First-principles data

Q: What does r²SCAN+rVV10 give for Pm-3m RuAl(111) on Fm-3m Rb2PbCl6(111) (remark: this method failed a lab check: work of separation)?
A: The work of separation per unit area is 2.10 J m-2.

Task: estimate the r²SCAN+rVV10 result for Ta2N(11-2-1) (P-31m) covered by NiS(10-11) (R3m).
Answer: work of separation per unit area 3.14 J m-2, shortest distance across the interface 2.39 Å and work function of NiS minus that of Ta2N 1.32 eV

Task: estimate the r²SCAN+rVV10 result for Bi2S3(100) (Pnma) covered by MgI2(0001) (P-3m1).
Answer: work of separation per unit area 0.195 J m-2, shortest distance across the interface 3.60 Å and interface dipole barrier -0.174 eV

Q: What does r²SCAN+rVV10 give for NdPt2(111) (Fd-3m) covered by Na(110) (Im-3m), lattice match 3?
A: The work of separation per unit area is 1.43 J m-2, the shortest distance across the interface is 2.76 Å and the work function of Na minus that of NdPt2 is -1.14 eV.

Q: What does r²SCAN+rVV10 give for Zr3GeO8(001) (I-42m) covered by Rb2PbCl6(100) (Fm-3m)?
A: The work of separation per unit area is 0.26 J m-2, the shortest distance across the interface is 2.96 Å and the interface dipole barrier is -1.36 eV.

Q: What does r²SCAN+rVV10 give for Pnnm CaCl2(010) on I-42d CuGaS2(110)?
A: The work of separation per unit area is 0.41 J m-2, the shortest distance across the interface is 2.28 Å and the interface dipole barrier is -0.07 eV.

Q: What does r²SCAN+rVV10 give for Fm-3m Co2MnGe(110) on Fm-3m Ir(110)?
A: The work of separation per unit area is 4.79 J m-2, the shortest distance across the interface is 2.50 Å and the work function of Co2MnGe minus that of Ir is -0.415 eV.

Q: What does r²SCAN+rVV10 give for Mg3NF3(100) (Pm-3m) covered by Zr3O(0001) (R-3c) (remark: this method failed a lab check: work of separation)?
A: The work of separation per unit area is 1.65 J m-2.

Task: estimate the r²SCAN+rVV10 result for Sr2Ta2O7(010) (Cmcm) covered by MgAl2O4(110) (Fd-3m).
Answer: work of separation per unit area 1.25 J m-2, shortest distance across the interface 1.87 Å and interface dipole barrier 1.19 eV

Task: estimate the r²SCAN+rVV10 result for Sn(100) on TiSi(001).
Answer: interface separation energy 1.64 J m-2, adhesion work (no more than twice the surface energy of the metal) 1.19 J m-2, wetting angle 0 deg and interfacial spacing d 2.07 Å

Task: estimate the r²SCAN+rVV10 result for La4Ti3O12(01-12) (R-3) covered by ZnF2(101) (P4_2/mnm), lattice match 2.
Answer: work of separation per unit area 1.68 J m-2, shortest distance across the interface 1.92 Å and interface dipole barrier 3.04 eV

Q: What does r²SCAN+rVV10 give for RuGa2(001) (Fddd) covered by TaB2(0001) (P6/mmm) (remark: this method failed a lab check: work of separation)?
A: The work of separation per unit area is 4.64 J m-2.

Task: estimate the r²SCAN+rVV10 result for Pm-3m LaPd3(110) on F-43m CuI(110) (remark: this method failed a lab check: work of separation).
Answer: work of separation per unit area 1.51 J m-2

Task: estimate the r²SCAN+rVV10 result for Cu(001) on Nb-terminated NbB2(0001).
Answer: interface separation energy 4.49 J m-2, adhesion work (no more than twice the surface energy of the metal) 4.04 J m-2, wetting angle 0 deg and interfacial spacing d 2.14 Å

Q: What does r²SCAN+rVV10 give for GaN(10-10) (P6_3mc) covered by BaO2H2(001) (P2_1/c)?
A: The work of separation per unit area is 1.41 J m-2, the shortest distance across the interface is 1.91 Å and the interface dipole barrier is -2.77 eV.

Task: estimate the r²SCAN+rVV10 result for InN(10-10) (P6_3mc) covered by ZnO(11-20) (P6_3mc).
Answer: work of separation per unit area 1.47 J m-2, shortest distance across the interface 1.97 Å and interface dipole barrier 0.31 eV

Task: estimate the r²SCAN+rVV10 result for Pt(111) on Li2CO3(001) (remark: this method failed a lab check: a work of adhesion's change between two substrates).
Answer: interface separation energy 0.500 J m-2, adhesion work (no more than twice the surface energy of the metal) 0.502 J m-2 and wetting angle 140 deg

Q: What does r²SCAN+rVV10 give for PrScO3(100) (Pnma) covered by AgInS2(110) (I-42d)?
A: The work of separation per unit area is 1.13 J m-2, the shortest distance across the interface is 2.13 Å and the interface dipole barrier is 0.90 eV.

Task: estimate the r²SCAN+rVV10 result for LaAlO3(110) (Pm-3m) covered by NbAu2(10-10) (P6/mmm), lattice match 2 (remark: this method failed a lab check: work of separation).
Answer: work of separation per unit area 2.09 J m-2

Q: What does r²SCAN+rVV10 give for Sr4P2O(001) (I4/mmm) covered by KI(100) (Fm-3m), lattice match 2?
A: The work of separation per unit area is 0.253 J m-2, the shortest distance across the interface is 3.53 Å and the interface dipole barrier is -0.257 eV.

Task: estimate the r²SCAN+rVV10 result for Ni3Ge(100) (Pm-3m) covered by Ir(110) (Fm-3m).
Answer: work of separation per unit area 5.01 J m-2, shortest distance across the interface 2.32 Å and work function of Ir minus that of Ni3Ge 0.0972 eV

Task: estimate the r²SCAN+rVV10 result for GeS(001) (Pnma) covered by ScB12(100) (Fm-3m), lattice match 3 (remark: this method failed a lab check: work of separation).
Answer: work of separation per unit area 0.897 J m-2

Q: What does r²SCAN+rVV10 give for AlO2H(100) (Pnma) covered by PtIn2(110) (Fm-3m) (remark: this method failed a lab check: work of separation)?
A: The work of separation per unit area is 0.37 J m-2.

Q: What does r²SCAN+rVV10 give for Pd(111) (Fm-3m) covered by Ni(111) (Fm-3m)?
A: The work of separation per unit area is 4.25 J m-2, the shortest distance across the interface is 2.38 Å and the work function of Ni minus that of Pd is -0.22 eV.

Q: What does r²SCAN+rVV10 give for BaZnO2(01-12) (P3_121) covered by ThOTe(001) (P4/nmm)?
A: The work of separation per unit area is 1.06 J m-2, the shortest distance across the interface is 2.20 Å and the interface dipole barrier is 2.16 eV.

Q: What does r²SCAN+rVV10 give for Cu2WS4(001) (I-42m) covered by SrN2O6(100) (Pa-3)?
A: The work of separation per unit area is 0.172 J m-2, the shortest distance across the interface is 3.14 Å and the interface dipole barrier is 0.106 eV.

Q: What does r²SCAN+rVV10 give for Sn(100) on Ta-ended Ta2N(10−11) (ε-Fe2N structure)?
A: The interface separation energy is 3.20 J m-2, the adhesion work (no more than twice the surface energy of the metal) is 1.19 J m-2, the wetting angle is 0 deg and the interfacial spacing d is 1.67 Å.

Task: estimate the r²SCAN+rVV10 result for AgInTe2(001) (I-42d) covered by TaN(100) (Fm-3m) (remark: this method failed a lab check: work of separation).
Answer: work of separation per unit area 0.998 J m-2

Q: What does r²SCAN+rVV10 give for Cmc21 SrBi2Ta2O9(110) on Fm-3m SrF2(110)?
A: The work of separation per unit area is 1.09 J m-2, the shortest distance across the interface is 2.07 Å and the interface dipole barrier is 1.54 eV.

Q: What does r²SCAN+rVV10 give for ScAl3C3(0001) (P6_3/mmc) covered by ScNiSb(110) (F-43m)?
A: The work of separation per unit area is 2.04 J m-2, the shortest distance across the interface is 2.34 Å and the interface dipole barrier is 2.40 eV.

Task: estimate the r²SCAN+rVV10 result for WN(10-10) (P-6m2) covered by V(110) (Im-3m).
Answer: work of separation per unit area 5.06 J m-2, shortest distance across the interface 1.88 Å and work function of V minus that of WN -0.0728 eV

Task: estimate the r²SCAN+rVV10 result for TaC(100) (Fm-3m) covered by Li(100) (Im-3m).
Answer: work of separation per unit area 1.72 J m-2, shortest distance across the interface 2.05 Å and work function of Li minus that of TaC -0.531 eV